1. cubic Laves phase Ni2Y, double counting: fixed, bands: pbesol, kelvin: 600: PBEsol+DMFT at 600 K with a fixed double counting magnetic-ion share of the DMFT DOS at the gap edge where that share is smaller (0 if gapless or if a wide band sets the gap) 0.00 %
2. VTe2 [C2/m], double counting: fixed, bands: r2scan, kelvin: 600: r²SCAN+DMFT at 600 K with a fixed double counting magnetic-ion share of the DMFT DOS at the gap edge where that share is smaller (0 if gapless or if a wide band sets the gap) 0.00 %
3. magnesium iron nickel antimonide MgFe3Ni4Sb4 [No. 215], double counting: fixed, bands: r2scan, kelvin: 600: r²SCAN+DMFT at 600 K with a fixed double counting magnetic-ion share of the DMFT DOS at the gap edge where that share is smaller (0 if gapless or if a wide band sets the gap) 0.00 %, site-averaged persistent magnetic moment μ_Fe in DMFT 2.65 μB
4. Ti24CrAl7 intermetallic [No. 187], double counting: fixed, bands: r2scan, kelvin: 600: r²SCAN+DMFT at 600 K with a fixed double counting magnetic-ion share of the DMFT DOS at the gap edge where that share is smaller (0 if gapless or if a wide band sets the gap) 0.00 %
5. Sr2RhO4 [I4/mmm], j: 0.2, double counting: following, bands: pbesol, kelvin: 600: PBEsol+DMFT at 600 K with J = 0.2 eV magnetic-ion share of the DMFT DOS at the gap edge where that share is smaller (0 if gapless or if a wide band sets the gap) 0.00 %
6. rutile NbO2: PBEsol+DMFT at 600 K magnetic-ion share of the DMFT DOS at the gap edge where that share is smaller (0 if gapless or if a wide band sets the gap) 0.00 %
7. iron palladium arsenide FePdAs [No. 11], double counting: fixed, bands: r2scan, kelvin: 600: r²SCAN+DMFT at 600 K with a fixed double counting magnetic-ion share of the DMFT DOS at the gap edge where that share is smaller (0 if gapless or if a wide band sets the gap) 0.00 %
8. iron aluminum boride Fe6Al2B [No. 189]: r²SCAN+DMFT at 600 K with a fixed double counting magnetic-ion share of the DMFT DOS at the gap edge where that share is smaller (0 if gapless or if a wide band sets the gap) 0.00 %